Calculations on K2HfF6 (potassium hexafluorohafnate) [C2/c] with hybrid DFT (HSE06) yield a calculated least direct gap of 8.89 eV, a calculated band gap with spin-orbit coupling of 8.79 eV and a calculated least direct gap with spin-orbit coupling of 8.89 eV.
With DFT (r2SCAN), we obtain for Ti6VNi5 [P2/m] a density of 6.37 g/cm³.
Calculations on a neutral He interstitial in ScCuSnS3 [P21/m] (36-atom cell) with DFT (r2SCAN) yield a largest shift of a host atom of 1.210 Å.
Calculations on the Al 2p3/2 core level of GaAlP2 [R3m] with hybrid DFT (HSE06) yield a binding energy from the valence band top of 72.44 eV.